Calculated properties

[r²SCAN] Pr2ZrS5 (Pnma, #62), at a temperature of 300 K: phonon frequency at 50% of cumulative κ_lat (grain size 100 nm) = 56 cm-1, phonon frequency at 90% of cumulative κ_lat (grain size 100 nm) = 148 cm-1
[HSE] Pb3Cd2S5 (I4/mmm): lattice parameter along the a axis = 4.140 Å, lattice constant c = 28.33 Å, crystallographic density Dx = 6.885 g/cm³, average nearest-neighbor distance = 2.710 Å
[PET-OMAD-S (machine-learned potential)] B2Al4Sb5As (P3m1, #156): bulk modulus B = 63 GPa
[r2SCAN+rVV10] C12H12N2O2S (P-1, #2): hole effective mass mh* at 2° from [001] = 3.7 m_e, hole mass 10° off the a-axis = 6.6 m_e, effective mass of holes at 10° to the ac-plane normal = 26 m_e
[r²SCAN] YAlSe3 (Pm, #6): lattice thermal conductivity along the most conductive direction at 300 K (BTE, r2SCAN) = 3.02 W/m-K
[r²SCAN] LiSrAgGeS4 (I-4, #82): hole effective mass mh* in the (001) plane = 0.67 m_e, hole effective mass along the c axis = 1.3 m_e
[r²SCAN] Ti3WB4 (Pm, #6): elastic constant C11 = 496 GPa, elastic constant C12 = 111 GPa, elastic constant C13 = 128 GPa, elastic constant C22 = 553 GPa, elastic constant C23 = 132 GPa, elastic constant C33 = 486 GPa
[r2SCAN+rVV10] melt-quenched amorphous Te0.58Ge0.31Sb0.11 (remark: a learned potential made the glass): harmonic specific heat at 500 K = 0.225 J g⁻¹ K⁻¹, harmonic specific heat at 600 K = 0.225 J g⁻¹ K⁻¹